r2SCAN gives F6Sn2Zn in P21/c, no. 14 a vibrational free energy (50 K) of 40 meV/atom, a vibrational free energy (100 K) of 35 meV/atom, a vibrational free energy (200 K) of 17 meV/atom, a vibrational free energy (298 K) of -12 meV/atom, a vibrational free energy (600 K) of -139 meV/atom and a vibrational free energy (1000 K) of -367 meV/atom.
r2SCAN predicts that kieserite-type MgSeO4·H2O has a vibrational free energy (50 K) of 131 meV/atom, a vibrational free energy (100 K) of 130 meV/atom, a vibrational free energy (200 K) of 123 meV/atom, a vibrational free energy (298 K) of 110 meV/atom, a vibrational free energy (600 K) of 42 meV/atom and a vibrational free energy (1000 K) of -96 meV/atom.
r2SCAN gives Ca11Fe2N10 in Cm, no. 8 a vibrational free energy (50 K) of 57 meV/atom, a vibrational free energy (100 K) of 56 meV/atom, a vibrational free energy (200 K) of 45 meV/atom, a vibrational free energy (298 K) of 27 meV/atom, a vibrational free energy (600 K) of -69 meV/atom and a vibrational free energy (1000 K) of -251 meV/atom.
r2SCAN predicts that Li4Al3Si3O12Cl in P-43n has a vibrational free energy (50 K) of 89 meV/atom, a vibrational free energy (100 K) of 88 meV/atom, a vibrational free energy (200 K) of 82 meV/atom, a vibrational free energy (298 K) of 70 meV/atom, a vibrational free energy (600 K) of 1 meV/atom and a vibrational free energy (1000 K) of -143 meV/atom.
r2SCAN+rVV10 predicts that hexagonal Br3La in P63/m, no. 176 has a vibrational free energy (50 K) of 19 meV/atom, a vibrational free energy (100 K) of 13 meV/atom, a vibrational free energy (200 K) of -15 meV/atom, a vibrational free energy (298 K) of -54 meV/atom, a vibrational free energy (600 K) of -218 meV/atom and a vibrational free energy (1000 K) of -496 meV/atom.
r2SCAN gives La6Mg22Al in Fm-3m a vibrational free energy (50 K) of 29 meV/atom, a vibrational free energy (100 K) of 25 meV/atom, a vibrational free energy (200 K) of 5 meV/atom, a vibrational free energy (298 K) of -26 meV/atom, a vibrational free energy (600 K) of -163 meV/atom and a vibrational free energy (1000 K) of -406 meV/atom.
r2SCAN gives CuScSi in P-62m, no. 189 a vibrational free energy (50 K) of 41 meV/atom, a vibrational free energy (100 K) of 39 meV/atom, a vibrational free energy (200 K) of 26 meV/atom, a vibrational free energy (298 K) of 3 meV/atom, a vibrational free energy (600 K) of -108 meV/atom and a vibrational free energy (1000 K) of -314 meV/atom.
r2SCAN predicts that MgO3Sn2 in Pnma, no. 62 has a vibrational free energy (50 K) of 54 meV/atom, a vibrational free energy (100 K) of 52 meV/atom, a vibrational free energy (200 K) of 40 meV/atom, a vibrational free energy (298 K) of 20 meV/atom, a vibrational free energy (600 K) of -81 meV/atom and a vibrational free energy (1000 K) of -272 meV/atom.
r2SCAN predicts that Zr3N2 in Immm has a vibrational free energy (50 K) of 56 meV/atom, a vibrational free energy (100 K) of 55 meV/atom, a vibrational free energy (200 K) of 45 meV/atom, a vibrational free energy (298 K) of 27 meV/atom, a vibrational free energy (600 K) of -68 meV/atom and a vibrational free energy (1000 K) of -249 meV/atom.
r2SCAN+rVV10 predicts that Br2CeSe2 in C2/m, no. 12 has a vibrational free energy (50 K) of 20 meV/atom, a vibrational free energy (100 K) of 13 meV/atom, a vibrational free energy (200 K) of -17 meV/atom, a vibrational free energy (298 K) of -57 meV/atom, a vibrational free energy (600 K) of -226 meV/atom and a vibrational free energy (1000 K) of -509 meV/atom.
r2SCAN gives PdSrZn in Pnma, no. 62 a vibrational free energy (50 K) of 19 meV/atom, a vibrational free energy (100 K) of 12 meV/atom, a vibrational free energy (200 K) of -16 meV/atom, a vibrational free energy (298 K) of -55 meV/atom, a vibrational free energy (600 K) of -221 meV/atom and a vibrational free energy (1000 K) of -502 meV/atom.
r2SCAN+U gives NiInF6 in P-1 a vibrational free energy (50 K) of 54 meV/atom, a vibrational free energy (100 K) of 52 meV/atom, a vibrational free energy (200 K) of 41 meV/atom, a vibrational free energy (298 K) of 21 meV/atom, a vibrational free energy (600 K) of -78 meV/atom and a vibrational free energy (1000 K) of -267 meV/atom.
r2SCAN gives Cu6Fe2S8Sn in P-4m2, no. 115 a vibrational free energy (50 K) of 37 meV/atom, a vibrational free energy (100 K) of 33 meV/atom, a vibrational free energy (200 K) of 16 meV/atom, a vibrational free energy (298 K) of -12 meV/atom, a vibrational free energy (600 K) of -137 meV/atom and a vibrational free energy (1000 K) of -363 meV/atom.
r2SCAN+U+rVV10 gives K4MnBr6 in R-3c a vibrational free energy (50 K) of 17 meV/atom, a vibrational free energy (100 K) of 10 meV/atom, a vibrational free energy (200 K) of -20 meV/atom, a vibrational free energy (298 K) of -62 meV/atom, a vibrational free energy (600 K) of -235 meV/atom and a vibrational free energy (1000 K) of -524 meV/atom.
r2SCAN predicts that Cu2O7Sr4 in P21/c, no. 14 has a vibrational free energy (50 K) of 53 meV/atom, a vibrational free energy (100 K) of 51 meV/atom, a vibrational free energy (200 K) of 40 meV/atom, a vibrational free energy (298 K) of 20 meV/atom, a vibrational free energy (600 K) of -81 meV/atom and a vibrational free energy (1000 K) of -271 meV/atom.
r2SCAN+U gives CrMnO4 in Cmcm, no. 63 a vibrational free energy (50 K) of 73 meV/atom, a vibrational free energy (100 K) of 71 meV/atom, a vibrational free energy (200 K) of 62 meV/atom, a vibrational free energy (298 K) of 46 meV/atom, a vibrational free energy (600 K) of -40 meV/atom and a vibrational free energy (1000 K) of -207 meV/atom.
r2SCAN+rVV10 predicts that I6SnTh in P-31c, no. 163 has a vibrational free energy (50 K) of 10 meV/atom, a vibrational free energy (100 K) of -2 meV/atom, a vibrational free energy (200 K) of -42 meV/atom, a vibrational free energy (298 K) of -94 meV/atom, a vibrational free energy (600 K) of -299 meV/atom and a vibrational free energy (1000 K) of -630 meV/atom.
r2SCAN gives PRuS in P21/c, no. 14 a vibrational free energy (50 K) of 57 meV/atom, a vibrational free energy (100 K) of 57 meV/atom, a vibrational free energy (200 K) of 49 meV/atom, a vibrational free energy (298 K) of 34 meV/atom, a vibrational free energy (600 K) of -52 meV/atom and a vibrational free energy (1000 K) of -223 meV/atom.
r2SCAN+U gives O6S2Ti in P21/c, no. 14 a vibrational free energy (50 K) of 82 meV/atom, a vibrational free energy (100 K) of 80 meV/atom, a vibrational free energy (200 K) of 71 meV/atom, a vibrational free energy (298 K) of 55 meV/atom, a vibrational free energy (600 K) of -25 meV/atom and a vibrational free energy (1000 K) of -185 meV/atom.
r2SCAN gives HfMgO3 in R-3, no. 148 a vibrational free energy (50 K) of 68 meV/atom, a vibrational free energy (100 K) of 66 meV/atom, a vibrational free energy (200 K) of 59 meV/atom, a vibrational free energy (298 K) of 44 meV/atom, a vibrational free energy (600 K) of -38 meV/atom and a vibrational free energy (1000 K) of -201 meV/atom.
r2SCAN gives GeS2 in I-42d, no. 122 a vibrational free energy (50 K) of 43 meV/atom, a vibrational free energy (100 K) of 40 meV/atom, a vibrational free energy (200 K) of 24 meV/atom, a vibrational free energy (298 K) of -1 meV/atom, a vibrational free energy (600 K) of -118 meV/atom and a vibrational free energy (1000 K) of -332 meV/atom.